formula, symmetry, system, functional, remark, result
K2AsTe2, Pnma, -, r²SCAN+rVV10, -, electron mass (along b) 0.22 m_e; electron mass (along a) 1.1 m_e; electron mass (along c) 2.3 m_e
K2NaInSb2 (potassium sodium indium antimonide), Cmce, -, r²SCAN+rVV10, -, volume 33.3 Å³ per atom
ordered SnSe0.25S0.75, Pm, -, HSE06+SOC, -, undoped Seebeck coefficient with scattering by density of states (600 K) -548 μV/K; undoped Seebeck coefficient with scattering by density of states (900 K) -301 μV/K
La3Rh2Zn2Si4 (lanthanum rhodium zinc silicide), Immm, -, r²SCAN, -, mean Bader charge (La) 1.56 e; mean Bader charge (Rh) -1.26 e; mean Bader charge (Zn) 0.01 e; mean Bader charge (Si) -0.54 e
Tl2ZnI4 (thallium zinc iodide), P21, -, r²SCAN+rVV10 and r²SCAN, signs depend on the cell's orientation, piezoelectric stress coefficient (e34) -0.02 C/m²; piezoelectric stress coefficient (e36) 0.01 C/m²
Ba2AlSiP, P21/m, -, r²SCAN+D3(BJ), -, volume 32.0 Å³ per atom
Ag2AlTe3 (silver aluminum telluride), Cc, "Sb-on-Te substitution (site 3 of 3), 1 in 18", HSE, "doubtful: the cells may differ in a second way, such as a distortion that only some of them made, so their differences needn't come from the stated change", density of states within about 0.4 eV of the Fermi level 0.241 states/eV per atom
Amm2 BaTiO3(100) on P63/mmc K3P(0001), -, -, r²SCAN+rVV10, -, work of separation 1.09 J/m²; shortest distance across 2.38 Å; interface dipole 1.87 eV